When UCoC2 (space group P4/nmm) is calculated with r2SCAN meta-GGA, the calculated density is 12.17 g cm⁻³ and the energy of cohesion is 6.51 eV atom⁻¹.
We ran r2SCAN meta-GGA on orthorhombic lead metaniobate (space group Amm2) and found that its calculated density is 6.39 g cm⁻³, its decomposition energy (negative if stable) is 41 meV/atom and its energy of cohesion is 6.20 eV atom⁻¹. Experiment gives PbNb2O6 (phase not stated) a density of 6.6 g/cm³ (298 K).
We ran r2SCAN+U on Sr4MnO5 (space group Pmn21) and found that its calculated density is 4.95 g cm⁻³ and its decomposition energy (negative if stable) is 20 meV/atom.
When rutile NbO2 (space group P42/mnm) is calculated with r2SCAN meta-GGA, the calculated density is 5.87 g cm⁻³, the decomposition energy (negative if stable) is 51 meV/atom, the energy of cohesion is 6.78 eV atom⁻¹ and the total DOS at the Fermi energy is 0.48 per eV per atom. In the lab, NbO2 (P42/mnm) shows a density of 5.9 g/cm³ (rutile type). In the lab, NbO2 (tetragonal, I41/a) shows a cohesive energy of 6.9272 eV per atom (0 K).
We ran r2SCAN meta-GGA on MgIr3Pt2Zn4 (space group P4/mmm) and found that its calculated density is 14.86 g cm⁻³, its energy of cohesion is 4.45 eV atom⁻¹ and its total DOS at the Fermi energy is 0.36 per eV per atom.
When orthorhombic ZrTiAs (space group Pnma) is calculated with GGA-PBEsol, the calculated density is 6.89 g cm⁻³ and the total DOS at the Fermi energy is 0.94 per eV per atom.
When orthorhombic MnNiPtCu (space group Pmmm) is calculated with GGA-PBE, the calculated density is 11.84 g cm⁻³, the decomposition energy (negative if stable) is 39 meV/atom, the energy of cohesion is 4.63 eV atom⁻¹ and the total DOS at the Fermi energy is 0.50 per eV per atom.
We ran r2SCAN meta-GGA on tetragonal NaFeS2 (space group I-42d) and found that its calculated density is 2.59 g cm⁻³, its decomposition energy (negative if stable) is -1 meV/atom and its energy of cohesion is 3.82 eV atom⁻¹.